## NaLiHgO2 [P4/nmm]
r²SCAN results
ρ: 5.96 g/cc
cohesive energy: 3.10 eV/atom

## MnTa2O5F2 [C2/c]
r²SCAN+U results
ρ: 7.18 g/cc
decomposition energy ΔE_d (compound minus competing phases): 17 meV per atom

## TaCoIr4 [Amm2]
PBE results
ρ: 19.32 g/cc
decomposition energy ΔE_d (compound minus competing phases): 171 meV per atom
cohesive energy: 7.37 eV/atom
electronic density of states at the Fermi level N(E_F): 1.18 per eV per atom

## Ba2IrH [P3m1]
r²SCAN results
ρ: 5.94 g/cc
cohesive energy: 3.66 eV/atom
electronic density of states at the Fermi level N(E_F): 0.33 per eV per atom

## LiAgIn2 [F-43m]
r²SCAN results
ρ: 7.05 g/cc
cohesive energy: 2.46 eV/atom
electronic density of states at the Fermi level N(E_F): 0.25 per eV per atom

## Cd5Au2I10Br2 [C2]
PBE results
ρ: 2.58 g/cc
decomposition energy ΔE_d (compound minus competing phases): 10 meV per atom
cohesive energy: 1.89 eV/atom

## LiGeBr3 [P6_3]
r²SCAN+rVV10 results
ρ: 3.94 g/cc
decomposition energy ΔE_d (compound minus competing phases): 30 meV per atom
cohesive energy: 3.03 eV/atom

## SrGeF [R-3m]
r²SCAN results
ρ: 4.63 g/cc
decomposition energy ΔE_d (compound minus competing phases): 41 meV per atom
cohesive energy: 4.54 eV/atom

## VMoB4 [P6/mmm]
r²SCAN results
ρ: 6.39 g/cc
decomposition energy ΔE_d (compound minus competing phases): 89 meV per atom
cohesive energy: 6.37 eV/atom
electronic density of states at the Fermi level N(E_F): 0.38 per eV per atom

## AgAlO2 [Pna2_1]
r²SCAN results
ρ: 5.44 g/cc
decomposition energy ΔE_d (compound minus competing phases): 83 meV per atom
cohesive energy: 5.14 eV/atom

## FeTiO3 [C2/c]
r²SCAN+U results
ρ: 4.67 g/cc
decomposition energy ΔE_d (compound minus competing phases): 50 meV per atom
expt.: FeTiO3 (ilmenite, R-3): density = 4.72 g/cm³ (from specific gravity)

## FeHf(BO3)2 [P-1]
PBE results
ρ: 5.68 g/cc
decomposition energy ΔE_d (compound minus competing phases): 62 meV per atom
cohesive energy: 6.64 eV/atom

## NaLi2AlH6 [P1]
r²SCAN results
ρ: 1.18 g/cc
decomposition energy ΔE_d (compound minus competing phases): 25 meV per atom
cohesive energy: 2.48 eV/atom

## FeVSb2O8 [Pmm2]
r²SCAN+U results
ρ: 5.98 g/cc
decomposition energy ΔE_d (compound minus competing phases): 0 meV per atom

## CdMnGa4S8 [P-4]
r²SCAN+rVV10 results
ρ: 3.80 g/cc
decomposition energy ΔE_d (compound minus competing phases): 1 meV per atom
cohesive energy: 3.84 eV/atom

## Ba5Bi3Br [P6_3/mcm]
PBE results
ρ: 6.20 g/cc
decomposition energy ΔE_d (compound minus competing phases): -25 meV per atom
cohesive energy: 3.27 eV/atom
electronic density of states at the Fermi level N(E_F): 0.00 per eV per atom

## Sm4Tl3Si2 [Cmmm]
r²SCAN results
ρ: 9.09 g/cc
decomposition energy ΔE_d (compound minus competing phases): 40 meV per atom
electronic density of states at the Fermi level N(E_F): 0.46 per eV per atom

## HfNi2Si3 [I4/mmm]
r²SCAN results
ρ: 7.65 g/cc
decomposition energy ΔE_d (compound minus competing phases): -4 meV per atom
cohesive energy: 5.61 eV/atom
electronic density of states at the Fermi level N(E_F): 0.30 per eV per atom

## Ta2C [Pnnm]
PBE results
ρ: 14.87 g/cc
decomposition energy ΔE_d (compound minus competing phases): 36 meV per atom
cohesive energy: 8.62 eV/atom
electronic density of states at the Fermi level N(E_F): 0.27 per eV per atom
expt.: Ta2C (P-3m1): density = 15.1 g/cm³ (298 K); Ta2C (hexagonal): cohesive energy = 8.58 eV per atom (atomization energy from thermochemical data at 298 K)

## Bi2NBr2F [P-4m2]
r²SCAN+rVV10 results
ρ: 7.92 g/cc
cohesive energy: 3.10 eV/atom

## La3YN [Pm-3m]
PBEsol results
ρ: 6.364 g/cc
mean nearest-neighbour distance: 2.781 Å
unit-cell edge length a: 5.137 Å
mean bond length between the Y site and its 12 nearest neighbours: 3.633 Å

## LiLa2MoO6 [P21/c]
r²SCAN results
ρ: 6.32 g/cc
decomposition energy ΔE_d (compound minus competing phases): 16 meV per atom
cohesive energy: 6.22 eV/atom

## Sn3Se2S [P2_1/m]
vdW-DF-cx results
ρ: 5.99 g/cc
decomposition energy ΔE_d (compound minus competing phases): 6 meV per atom

## AgZnVS4 [I-4]
r²SCAN+rVV10 results
ρ: 3.90 g/cc
decomposition energy ΔE_d (compound minus competing phases): 105 meV per atom
cohesive energy: 3.81 eV/atom